First-principles data

[HSE06] TaPdGe2 (P4/nmm): energy of formation = -0.3 eV per atom
[optB88-vdW] O11Pb2Se2V2 (P-1): energy of formation = -1.7 eV per atom
[r2SCAN+rVV10] keatite (O2Si) (P4_32_12): energy of formation = -3.0 eV per atom [measured: O2Si (phase not stated): formation enthalpy -911 kJ/mol, or -3.15 eV/atom (298 K, crystalline)]
[AM05] Sc3TiZn4 (P4/mmm) (remark: doubtful: it includes the strain energy of another functional's geometry): energy of formation = -0.3 eV per atom